First-principles data

At the r²SCAN+rVV10 level, a-Si-Y-O-N (cation ratio Si:Y = 70:30, N/(N+O) = 0.31) (remark: a learned potential made the glass) shows an average Born effective charge of N of -2.30 e, an average Born effective charge of O of -1.98 e, an average Born effective charge of Si of 3.19 e and an average Born effective charge of Y of 3.68 e.

According to r²SCAN+rVV10, a-Si-Ca-O-N (cation ratio Si:Ca = 51:49, N/(N+O) = 0.39) (remark: a learned potential made the glass) has an average Born effective charge of Ca of 2.38 e, an average Born effective charge of N of -2.31 e, an average Born effective charge of O of -2.00 e and an average Born effective charge of Si of 2.96 e.

At the r²SCAN+rVV10 level, a-Al-Si-O-N (cation ratio Al:Si = 75:25, N/(N+O) = 0.5) (remark: a learned potential made the glass) shows an average Born effective charge of Al of 2.74 e, an average Born effective charge of N of -2.33 e, an average Born effective charge of O of -2.02 e and an average Born effective charge of Si of 3.08 e.

At the r²SCAN+rVV10 level, a-Sb–Te–Se (36 at.% Sb, 31 at.% Te and 33 at.% Se) (remark: a learned potential made the glass) shows an average Born effective charge of Sb of 3.38 e, an average Born effective charge of Se of -2.35 e and an average Born effective charge of Te of -1.43 e.

At the r²SCAN+rVV10 level, amorphous Ge21Sn12Se67 (remark: a learned potential made the glass) shows an average Born effective charge of Ge of 2.44 e, an average Born effective charge of Se of -1.28 e and an average Born effective charge of Sn of 2.77 e.

At the r²SCAN+rVV10 level, a-Zr-La-O-N (cation ratio Zr:La = 60:40, N/(N+O) = 0.3) (remark: a learned potential made the glass) shows an average Born effective charge of La of 4.21 e, an average Born effective charge of N of -3.31 e, an average Born effective charge of O of -2.74 e and an average Born effective charge of Zr of 4.76 e.

According to r²SCAN+rVV10, a-Ge–Si–Se (14 at.% Ge, 23 at.% Si and 63 at.% Se) (remark: a learned potential made the glass) has an average Born effective charge of Ge of 1.98 e, an average Born effective charge of Se of -1.26 e and an average Born effective charge of Si of 2.25 e.

At the r²SCAN+rVV10 level, a-Ge–Sb–Se (25 at.% Ge, 20 at.% Sb and 55 at.% Se) (remark: a learned potential made the glass) shows an average Born effective charge of Ge of 2.21 e, an average Born effective charge of Sb of 2.29 e and an average Born effective charge of Se of -1.80 e.